First-principles data

[HSE] orthorhombic Mg3K2GeAs4 (C222, orthorhombic): calculated Eg = 1.1 eV
[HSE] LuCrOS2 (C2/m): calculated Eg = 1.4 eV